Crystal  Symmetry  System  Functional  Remark  Result  experimental value
orthorhombic HfP₂S₇  Fddd, no. 70  -  r²SCAN+rVV10  -  hafnium 5d occupation number per atom 2.6; phosphorus 3p occupation number per atom 2.8; sulfur 3p occupation number per atom 4.5; occupied S 3p band center relative to the valence band maximum -2.62 eV  -
hexagonal H  P6₃/mmc, no. 194  at 2 GPa  DFT-LDA  -  lowest optical phonon frequency at Γ (imaginary shown as negative) -229.8 1/cm  -
orthorhombic NiGaS₂  I2₁2₁2₁, no. 24  -  DFT (r2SCAN)  -  mean Ni on-site force constant 98 N/m; mean Ga on-site force constant 166 N/m; mean S on-site force constant 169 N/m  -
Ti2Cr4Ge3C3  C2/c  -  DFT (r2SCAN)  -  plasma frequency ωp 2.06 eV; √⟨v_F²⟩ 1.85 ×10⁵ m/s; ρλ 23.7 ×10⁻¹⁶ Ω m²; min. plasma freq. 1.54 eV; ωp,max 2.28 eV; resistivity–mean free path product along the best axis 19.5 ×10⁻¹⁶ Ω m²  -
trigonal Ba₂CaTe₃  P3̄m1, no. 164  -  SCAN+rVV10  -  atomic volume 39.4 Å³/atom  -
NaKInGaF6  F-43m  +3% shear strain between [001] and [110]  PET-OMat-S+D3(BJ) (machine-learned potential)  -  strain energy 0.678 meV per atom; σ_shear 0.500 GPa  -
orthorhombic Gd₂WO₆  P2₁2₁2₁, no. 19  -  DFT (r2SCAN)  -  mean vibrational wavenumber of the Gd sublattice 133 1/cm; mean vibrational wavenumber of the W sublattice 192 1/cm; mean vibrational wavenumber of the O sublattice 436 1/cm  -
monoclinic Pd₆Au₃In  P2₁/m, no. 11  -  DFT (r2SCAN)  -  average Bader volume per Pd atom 15.7 Å^3; average Bader volume per Au atom 17.6 Å^3; average Bader volume per In atom 14.5 Å^3  -
monoclinic GaAlSSe₂  Cc, no. 9  -  hybrid DFT (HSE06)  -  unit-cell edge length a 6.623 Å; lattice parameter b 11.69 Å; length of lattice vector c 6.673 Å; crystallographic density Dx 3.891 g/cm³; mean nearest-neighbour (NN) spacing 2.291 Å; angle between the a and c axes of the conventional cell 108.6 °  -
MgZnSi2As4  I-4  -  r²SCAN+SOC  -  energy separation between the VBM and the split-off band 0.28 eV; spin-splitting energy ΔE (VB) 4 meV; linear-in-k valence-band spin-splitting parameter 0.22 eV Å; spin splitting ΔCB 0.00 meV  -
tetragonal CsNa₂SbO₄  I4̄2m, no. 121  -  r²SCAN+SOC  -  spin-splitting energy ΔE (VB) 0.00 meV; spin splitting ΔCB 0.00 meV  -
orthorhombic Rb₂CuAuF₈  Immm, no. 71  -  DFT (r2SCAN)  -  electron effective mass along b 1.6 m0; electron effective mass me* along the a direction 13 m0  -
cubic Lu₃Ru₄Ge₁₃  Pm3̄n, no. 223  -  DFT (r2SCAN)  -  crystallographic density Dx 8.73 g/cm³; ΔE vs. competing phases 72 meV per atom; E_coh 4.81 eV per atom; N(EF) 0.30 per eV per atom  -
Ba2EuNpO6  P-1  -  r²SCAN+U  -  average Bader volume per Ba atom 24.2 Å^3; average Bader volume per Eu atom 16.0 Å^3; average Bader volume per Np atom 14.3 Å^3; average Bader volume per O atom 15.1 Å^3  -
tetragonal Tl₂ZnF₄  I4/mmm, no. 139  -  DD-PBE0  -  calculated smallest direct gap 5.832 eV  -
Y2Pd4Ga3  Cmce  -  DFT (r2SCAN)  -  Y 4d PDOS at EF (states/eV/Y atom) 0.75; Pd 4d PDOS at EF (states/eV/Pd atom) 0.24; Ga 4s PDOS at EF (states/eV/Ga atom) 0.055; Ga 4p PDOS at EF (states/eV/Ga atom) 0.44  -
monoclinic Cu₃HgS₈ (111)  C2/m, no. 12  -  r²SCAN+rVV10  -  surface energy γ 0.52 J/m^2  -
rhombohedral CsBiF₆  R3̄, no. 148  -  DFT (r2SCAN)  -  ω_max 578 1/cm; maximum ωLO(Γ) 578 1/cm; average phonon frequency 228 1/cm; Debye temperature from the mean phonon frequency 437 K; largest phonon band gap 261 1/cm; ZPE 42.4 meV per atom  -
rhombohedral BiSb  R3̄m, no. 166  recoil-free γ-ray resonance absorption by antimony-121  r²SCAN+rVV10  -  δ(Sb) relative to InSb -2.62 mm/s; nuclear quadrupole coupling constant of antimony 1.91 mm/s; electric field gradient Vzz at Sb -4.36 ×10²¹ V/m²; ηQ(Sb) 0.00  -
Mn3CuN  P-4m2  -  hybrid DFT (HSE06)  -  near-Fermi-level density of states (DOS, window half-width ≈ 0.4 eV) 0.313 states/eV per atom; highest spin magnetic moment among all atomic sites 3.838 μ_B  Mn3CuN (tetragonal, P4/mmm): ordered moment = 2.85 μB (for Mn, Mn I and II sites, approximate)
trigonal Pd₂In₃  P3̄m1, no. 164  -0.8% biaxial strain in the (0001) plane  HSE03  -  near-Fermi-level density of states (DOS, window half-width ≈ 0.2 eV) 0.246 states/eV per atom  -
monoclinic CaPt₈P₂  C2/m, no. 12  -  DFT (r2SCAN)  -  elastic constant C44 64.0 GPa; elastic constant C55 61.8 GPa; elastic constant C66 64.2 GPa; elastic constant C15 3.2 GPa; elastic constant C25 -9.5 GPa; elastic constant C35 17.2 GPa  -
tetragonal La₂RhIr₃Sb₄  P4̄m2, no. 115  -  DFT (r2SCAN)  -  atomic volume 21.9 Å³/atom  -
monoclinic Cu₂SiSe₃  Cm, no. 8  Imm2 order  DFT (r2SCAN)  -  reflectance R at λ = 589 nm 29.18 %; refractive index n (λ = 589 nm) 3.275; extinction coefficient at 589 nm 0.470; refractive index n (λ = 193 nm) 2.403; extinction coefficient at 193 nm 1.614  -
rhombohedral TlLaSeS  R3m, no. 160  -  r²SCAN+rVV10  -  convex hull distance ΔE_hull 23 meV per atom; E_coh 4.78 eV per atom; crystallographic density Dx 6.23 g/cm³; DFT+SOC formation energy -1.653 eV per atom  -
tetragonal InAgSe₂  P4̄2₁m, no. 113  -  DFT (r2SCAN)  -  formation energy -0.42 eV per atom  InAgSe2 (I-42d): formation enthalpy = -241.8 kJ/mol
Cd4Te3Se  Pmn21  -  r²SCAN+rVV10  -  formation energy -0.56 eV per atom  -
monoclinic Na₃NpPu₂Se₆  C2/m, no. 12  -  r²SCAN+rVV10  -  average Bader volume per Na atom 9.6 Å^3; average Bader volume per Np atom 21.9 Å^3; average Bader volume per Pu atom 21.6 Å^3; average Bader volume per Se atom 37.3 Å^3  -
tetragonal La₄Pt₃Ga₁₆  P4/mmm, no. 123  -  DFT (r2SCAN)  -  plasma frequency ωp 3.10 eV; √⟨v_F²⟩ 4.95 ×10⁵ m/s; ρλ 28.0 ×10⁻¹⁶ Ω m²; min. plasma freq. 1.94 eV; ωp,max 3.54 eV; resistivity–mean free path product along the best axis 22.3 ×10⁻¹⁶ Ω m²  -
MgGa2As2  R-3m  -  DFT (r2SCAN)  metallic, and in good metals electrons carry most of the heat  K/G 1.69; longitudinal wave speed cL 4.89 km s⁻¹; transverse wave speed cT 2.82 km s⁻¹; Debye sound velocity vD 3.13 km s⁻¹; Debye temperature (ΘD) 336 K; minimum lattice contribution to the thermal conductivity 0.76 W m-1 K-1  -
tetragonal Ba₄Sr₅Ir  I4/mmm, no. 139  neutral native Sr interstitial, 30-atom cell  EV93  -  near-Fermi-level density of states (DOS, window half-width ≈ 0.4 eV) 1.194 states/eV per atom  -
cubic Ni₂Sc₂O₇  Fd3̄m, no. 227  Zr incorporated on the Sc sublattice, in equilibrium with the phases into which the crystal would decompose  r²SCAN with HSE06 band edges  further charges may be stable  defect formation energy at the valence band maximum (q = +1) -1.33 eV; defect formation energy at the valence band maximum (q = 0) 0.64 eV  -